First-principles data

Q: What does MACE-MPA-0 (machine-learned potential) give for hexagonal GaCo3Ge2 (space group No. 191)?
A: The shear modulus (VRH average) is 84.75 GPa, the Hill Young's modulus E_H is 215.6 GPa, the C11 is 269.2 GPa, the C12 is 108.7 GPa, the C13 is 84.33 GPa and the C33 is 324.4 GPa.

Q: What does DFT (r2SCAN) give for monoclinic SnHfCa2N4 (space group No. 10)?
A: The stiffness matrix element C44 is 109 GPa, the stiffness matrix element C55 is 107 GPa, the stiffness matrix element C66 is 115 GPa, the stiffness matrix element C15 is 15.0 GPa, the stiffness matrix element C25 is -7.5 GPa and the stiffness matrix element C35 is 5.0 GPa.

Q: What does r2SCAN+rVV10 give for orthorhombic ordered Mg0.5Hg0.5Se (space group No. 31)?
A: The Bader volume averaged over Mg sites is 6.9 Å^3, the Bader volume averaged over Hg sites is 26.8 Å^3 and the Bader volume averaged over Se sites is 38.1 Å^3.

Q: What does DFT (r2SCAN) give for Ti2SbP (space group R3m)?
A: The formation energy per atom is -0.95 eV atom⁻¹.

Task: estimate the r2SCAN shifted to the HSE06 gap result for tetragonal RuMg2RaH8 (space group No. 131).
Answer: ordinary refractive index at 589 nm 2.05 and refractive index along the c axis at 589 nm 2.12

Q: What does DFT (PBEsol) give for a neutral Va_Ag center (site 4 of 4) in triclinic In3Ag7 (space group No. 2) (30-atom simulation cell, In-rich chemical potentials)?
A: The formation energy is 0.53 eV.

Q: What does DFT (r2SCAN) give for monoclinic Zr2Se3 (space group No. 9)?
A: The stiffness matrix element C46 is 0.3 GPa.

Q: What does DFT (r2SCAN) give for La2Rh2Ga (space group Immm) (remark: metallic, and in good metals electrons carry most of the heat)?
A: The ratio of bulk modulus to shear modulus is 4.46, the longitudinal speed of sound is 3.81 km s⁻¹, the transverse speed of sound is 1.58 km s⁻¹, the average speed of sound is 1.79 km s⁻¹, the T_Debye is 190 K and the minimum lattice thermal conductivity is 0.49 W/m-K.

Task: estimate the r2SCAN+rVV10 result for monoclinic ZrCoTlSe3 (space group No. 11).
Answer: electron effective mass along [010] 0.39 m_0, [101]-direction electron mass 2.1 m_0 and m_e* (6° from [10−1]) 2.8 m_0

Task: estimate the r2SCAN+rVV10 with HSE06 band edges result for an orthorhombic VB(001)/orthorhombic GeS(100) Schottky contact (remark: this method failed a lab check: a barrier's change between two metals on one substrate).
Answer: n-type SBH 0.34 eV and p-type SBH 1.35 eV

Q: What does PET-OMat-S (machine-learned potential) give for ZrNi3Ge2 (space group P63/mmc)?
A: The atomic volume is 13.9 Å3/atom.

Q: What does Boltzmann equation in r2SCAN give for tetragonal ZnLaPO (space group No. 129)?
A: The r2SCAN BTE coherent share of κ_lat at 300 K is 1.68 %, the ratio of κ_L in the most conductive direction to that in the least conductive at 300 K (Boltzmann transport, r²SCAN) is 2.69, the lattice thermal conductivity along the least conductive direction at 300 K (BTE, r2SCAN) is 3.73 W/m-K, the average frequency-normalised phonon linewidth at 300 K (Boltzmann transport, r2SCAN) is 2.05 % and the directionally averaged lattice contribution to the thermal conductivity at 300 K (DFT, r2SCAN) is 7.9 W/m-K.

Q: What does r2SCAN+rVV10 give for monoclinic C8H12N2O8Zn (space group No. 14)?
A: The stiffness matrix element C11 is 87.0 GPa, the stiffness matrix element C12 is 5.6 GPa, the stiffness matrix element C13 is 27.7 GPa, the stiffness matrix element C22 is 36.6 GPa, the stiffness matrix element C23 is 14.9 GPa and the stiffness matrix element C33 is 31.5 GPa.

Q: What does r2SCAN+rVV10 give for monoclinic InGeS3 (space group No. 12) (300 K)?
A: The median heat-carrier MFP is 12 nm, the median speed of heat-carrying phonons is 2.1 km s⁻¹ and the median τ_ph (heat carriers) is 5.0 ps.

Q: What does r2SCAN+rVV10 give for CdS (space group R3m)?
A: The band gap pressure coefficient is 36.1 meV/GPa, the theoretical derivative of the band gap with respect to ln V is -2.28 eV, the theoretical direct-gap volume deformation potential a_V is -2.28 eV and the bulk modulus of elasticity is 63.1 GPa.
As measured, CdS (P63mc) has a pressure slope of the gap of 45 meV/GPa (direct). As measured, CdS (greenockite, P63mc) has a bulk modulus of 60.7 GPa (single crystal, 298 K, adiabatic, constant electric field).

Task: estimate the DFT (r2SCAN) result for cubic Re2WGe (space group No. 225).
Answer: magnetic moment 0.00 Bohr magnetons per atom